Simulation summary

crystal  space group  system  method  remark  formation energy [eV]
Mo2S7SeV2  #156  neutral S vacancy defect (site 6 of 7), 36-atom supercell, referenced to the pure elements  HSE06+D3(BJ)  doubtful: it includes the strain energy of another functional's geometry  3.88
BaPdSi  #198  neutral Pd vacancy defect, Pd-rich  r2SCAN meta-GGA  -  2.63
Ga2MgN4Si  #121  neutral N vacancy defect, N-rich  r2SCAN meta-GGA  -  4.77
GeMg2Rh4Sn  #123  neutral C interstitial, 32-atom supercell, referenced to the pure elements  r2SCAN meta-GGA  -  3.20
MnNaO4  #14  neutral Mn vacancy defect, 24-atom supercell, referenced to the pure elements  revTPSS  doubtful: it includes the strain energy of another functional's geometry  5.74
Ta2CN  Cmc21  neutral Ta vacancy, 32-atom cell, from the pure elements  r2SCAN meta-GGA  -  4.03
Ba3Ti2PbO9  P-3m1  neutral Pb-on-Ti antisite, 30-atom cell, from the pure elements  r2SCAN meta-GGA  -  7.83
AuRu2Sc3  #123  neutral Sc vacancy defect (13-fold site), 24-atom supercell, referenced to the pure elements  DFT (PBEsol)  doubtful  3.69
TiMo2TaSi4  Pmm2  neutral Si vacancy (next to 2 Mo, 6 Si, 2 Ta and 2 Ti), 32-atom cell, from the pure elements  PET-OMat-S (machine-learned potential)  -  1.87
Cd2Mg2S3Se  #65  neutral Se vacancy defect, 32-atom supercell, referenced to the pure elements  DFT (PBEsol)  -  2.58
Dy3Ni6Al2  Im-3m  neutral Al vacancy, Al-rich  r2SCAN meta-GGA  -  2.59
Ag2GeHgS2Se2  #5  neutral antisite Se on the S sublattice, 32-atom supercell, referenced to the pure elements  r2SCAN meta-GGA  -  0.15